First-principles data

CaF2(110)/Nb(110) interface | r2SCAN+rVV10 (remark: this method missed its lab check) | optical dielectric constant of the film along the surface normal 2.21
monoclinic Al2O3(100)/NiAl(110) interface | r2SCAN+rVV10 (remark: this method missed its lab check) | optical dielectric constant of the film along the surface normal 3.02